First-principles data

B2Nb3Ru5 (#127), electrons in the conduction band
functional: r2SCAN + spin-orbit coupling
remark: The undoped crystal's own electrons and holes change the coefficient by 10 μV/K or more up to 10²¹ per cm³ at 300 K, up to 10²¹ at 600 K and up to 10²¹ at 900 K, and the second set's often at heavier doping and lower temperature too. Those values, of which some even have their sign reversed, hang on the overlap, and on giving electrons and holes the same relaxation time. r2SCAN can close a real gap
(S²σ/τ)_max at T = 900 K: 0.0050 ×10¹⁰ W/(m K² s)

AlH6La (#166), electrons in the conduction band
functional: HSE06 + spin-orbit coupling
(S²σ/τ)_max at room temperature: 15 ×10¹⁰ W/(m K² s)
(S²σ/τ)_max at T = 600 K: 56 ×10¹⁰ W/(m K² s)
(S²σ/τ)_max at T = 900 K: 110 ×10¹⁰ W/(m K² s)